{"formula": "Pd3Ge", "sg": "Cmcm", "xc": "r²SCAN", "elastic tensor component C11 [GPa]": 160, "elastic tensor component C12 [GPa]": 152, "elastic tensor component C13 [GPa]": 144, "elastic tensor component C22 [GPa]": 210, "elastic tensor component C23 [GPa]": 146, "elastic tensor component C33 [GPa]": 242}
{"formula": "In5Pd", "sg": "P4/mmm", "xc": "PET-OMat-S (machine-learned potential)", "bulk modulus B_0 [GPa]": 32}
{"formula": "(20-1) monoclinic Sc2O3 surface", "case": "O-terminated, with O and 2 Sc beneath", "xc": "r²SCAN", "γ_surf [J m⁻²]": 0.85}
{"formula": "Co2SrO4", "sg": "P21/m", "xc": "r²SCAN+U", "bulk modulus B_0 [GPa]": 169}
{"formula": "Cu3RhF8", "sg": "P1", "xc": "r²SCAN+U", "calculated smallest valence-to-conduction band separation at the same k-point [eV]": 0.06}
{"formula": "Mo2Ca3Ba3N8", "sg": "P212121", "xc": "r²SCAN shifted to the HSE06 gap", "refractive index along the a axis at 589 nm": 2.49, "refractive index n_b at 589 nm": 2.47, "n_c(589 nm)": 2.50}
{"formula": "4H-SiC/Nb2Sr2O7 interface", "xc": "r²SCAN with hybrid band edges", "remark": "a learned potential made the glass", "VBO (barrier for holes) [eV]": 2.966}
{"formula": "CaBa3Sr2N2Sb2", "sg": "Fmmm", "xc": "r²SCAN", "calculated E_g [eV]": 0.00}
{"formula": "SnZnPt", "sg": "F-43m", "xc": "r²SCAN", "elastic tensor component C11 [GPa]": 148, "elastic tensor component C12 [GPa]": 110, "elastic tensor component C44 [GPa]": 31.0}
{"formula": "C8H8N2O", "sg": "P-1", "xc": "r²SCAN+rVV10", "occupation n_2p per C atom": 2.7, "band center ε_2p − E_VBM of occupied C states [eV]": -5.15, "occupation n_1s per H atom": 0.6, "band center ε_1s − E_VBM of occupied H states [eV]": -5.52, "occupation n_2p per O atom": 4.7, "band center ε_2p − E_VBM of occupied O states [eV]": -3.34}
{"formula": "C13H9ClOS", "sg": "P21", "xc": "r²SCAN+rVV10", "calculated smallest valence-to-conduction band separation at the same k-point [eV]": 2.58}
{"formula": "Al2Ga6As7Sb", "sg": "Cm", "xc": "AM05", "remark": "doubtful: it includes the strain energy of another functional's geometry", "formation energy from the elements [eV atom⁻¹]": -0.30}